Calculated properties

hexagonal Al11LaMgO19 (P6_3mc); DFT-r2SCAN; energy separation between the two highest valence bands: 0.01 eV
orthorhombic Be2H2KP (Cmcm); DFT-r2SCAN; energy separation between the two highest valence bands: 0.31 eV
C12H25NO13 (P1); r²SCAN+rVV10; energy separation between the two highest valence bands: 0.24 eV
trigonal AgBr8Cd2Cs3 (P-3m1); r²SCAN+rVV10; energy separation between the two highest valence bands: 0.00 eV